DFT results

According to r2SCAN, Mg2AgAl (P63/mmc) has a mean density of states in a window of roughly ±0.2 eV centred on E$_F$ of 0.262 states/eV per atom.

At the SOGGA level, CaMgAgLa (F$\bar{4}$3m) shows a mean density of states in a window of roughly ±0.2 eV centred on E$_F$ of 0.761 states/eV per atom and a mean Fermi velocity ⟨v$_F$⟩ of 3.487 10⁵ m/s.

At the HSEsol level, MgScTa (I4mm) shows a mean density of states in a window of roughly ±0.2 eV centred on E$_F$ of 0.348 states/eV per atom and a mean Fermi velocity ⟨v$_F$⟩ of 3.858 10⁵ m/s.

According to LDA, Sn$_3$S$_3$Se$_2$Te (P3m1) ((0001) in-plane biaxial strain of +0.8%) (remark: doubtful: the average over energy may be far from the value at the Fermi level itself, and can even change the other way) has a mean density of states in a window of roughly ±0.2 eV centred on E$_F$ of 0.154 states/eV per atom.